Calculations on AuCu3-type In3Y with r2SCAN yield a bulk modulus B of 61 GPa.
Calculations on triclinic FeGe4P4 (space group P1, No. 1) with r²SCAN shifted to the HSE06 gap yield a n at 589 nm along the indicatrix axis 27° from the crystallographic c axis of 4.38, a refractive index at 589 nm in a direction 8° from the b axis of 4.52 and an index of refraction at 47° to the a-axis for a wavelength of 589 nm of 4.74.